Calculated properties

[r²SCAN] ZrNbGa (I4/mmm): energy above hull (E_hull) = 0.0 meV per atom, atomization energy per atom = 5.50 eV/atom, DOS at the Fermi level = 0.86 per eV per atom, bare electronic specific heat coefficient γ = 6.06 mJ/(mol K²), crystal density = 7.44 g cm⁻³
[r²SCAN] ScHfSi2 (Amm2): energy above hull (E_hull) = 16 meV per atom, atomization energy per atom = 5.78 eV/atom, DOS at the Fermi level = 0.37 per eV per atom, bare electronic specific heat coefficient γ = 3.48 mJ/(mol K²), crystal density = 6.68 g cm⁻³, formation energy per atom including spin-orbit coupling = -0.846 eV/atom